Calculated properties

GaSb | DFT-PBE | volume of the unit cell: 240.2 Å³ | number of atoms in the cell: 8 | volume per atom: 30.02 Å³
InGa<sub>2</sub>YSc<sub>2</sub>N<sub>6</sub> [Amm2, no. 38] | DFT-PBEsol | volume of the unit cell (24 atoms): 320.8 Å³
TaPtAl [F-43m, no. 216] | DFT-r2SCAN | volume of the unit cell (12 atoms): 219.8 Å³ | volume per atom: 18.32 Å³
PtSnTe [Pca21] | DFT-PBEsol | volume of the unit cell: 273.9 Å³ | number of formula units Z: 4
GdPaAs<sub>2</sub> [P4/mmm, no. 123] | DFT-r2SCAN | volume of the unit cell (4 atoms): 98.48 Å³
CaMnIrGe<sub>2</sub> [I-4m2, no. 119] | DFT-r2SCAN | volume of the unit cell (10 atoms): 177.7 Å³
CuInTe2 [I-42d] | rVV10 | volume of the unit cell (16 atoms): 508.5 Å³ | volume per atom: 31.78 Å³
β-Mg3As2 [P-3m1] | DFT-r2SCAN | volume of the unit cell (Z = 1): 105.3 Å³